First-principles data

| compound | symmetry | method | result |
|---|---|---|---|
| NiMoTi3 | No. 63 | r²SCAN | Ni quadrupolar coupling magnitude 9.43 MHz; highest Ni NQR frequency 4.73 MHz |
| Pb2TlBrCl4 | No. 12 | r2SCAN+rVV10 | Br quadrupolar coupling magnitude 122 MHz; highest Br NQR frequency 62.0 MHz |
| InPd2Ca8 | No. 12 | r²SCAN | In quadrupolar coupling magnitude 23.5 MHz; highest In NQR frequency 3.60 MHz |
| CaCoRhGe2 | I-4m2 | r²SCAN | Ge quadrupolar coupling magnitude 28.8 MHz; highest Ge NQR frequency 4.78 MHz |
| PtMgLa | No. 189 | r²SCAN | Mg quadrupolar coupling magnitude 4.14 MHz; highest Mg NQR frequency 1.23 MHz |
| Bi4SnIn2Ba2 | No. 12 | r2SCAN+rVV10 | In quadrupolar coupling magnitude 159 MHz; highest In NQR frequency 25.1 MHz; principal EFG component Vzz at the Sn site -11.4 ×10²¹ V/m²; electric field gradient asymmetry η at the tin nucleus 0.25 |
| MgMn5CrP6O24 | No. 1 | r2SCAN+U | Cr quadrupolar coupling magnitude 21.5 MHz; highest Cr NQR frequency 12.0 MHz |
| BeS | No. 136 | r²SCAN | S quadrupolar coupling magnitude 3.49 MHz; highest S NQR frequency 1.87 MHz |
| Sc2Mn3Co | C2/m | r²SCAN | Co quadrupolar coupling magnitude 23.8 MHz; highest Co NQR frequency 5.07 MHz |
| Ni2Hf6S | No. 12 | r²SCAN | S quadrupolar coupling magnitude 1.59 MHz; highest S NQR frequency 0.917 MHz |
| InBiS2 | No. 166 | r2SCAN+rVV10 | In quadrupolar coupling magnitude 3.94 MHz; highest In NQR frequency 0.657 MHz; principal EFG component Vzz at the S site 3.37 ×10²¹ V/m²; electric field gradient asymmetry η at the sulfur nucleus 0.00; S quadrupolar coupling magnitude 5.66 MHz; highest S NQR frequency 2.83 MHz |
| NaInAs2O7 | C2/c | r²SCAN | In quadrupolar coupling magnitude 53.4 MHz; highest In NQR frequency 8.67 MHz |
| AlGa4Pt3Sr2 | No. 115 | r²SCAN | Al quadrupolar coupling magnitude 4.34 MHz; highest Al NQR frequency 1.30 MHz |
| AlCu2Se2S | No. 9 | r²SCAN | S quadrupolar coupling magnitude 2.64 MHz; highest S NQR frequency 1.46 MHz |
| Cr4LaC4 | No. 87 | r²SCAN | Cr quadrupolar coupling magnitude 6.35 MHz; highest Cr NQR frequency 3.38 MHz; principal EFG component Vzz at the C site 1.47 ×10²¹ V/m²; electric field gradient asymmetry η at the carbon nucleus 0.19 |
| K4Ge2O19B8H2 | No. 15 | r²SCAN | H quadrupolar coupling magnitude 0.256 MHz; highest H NQR frequency 0.196 MHz |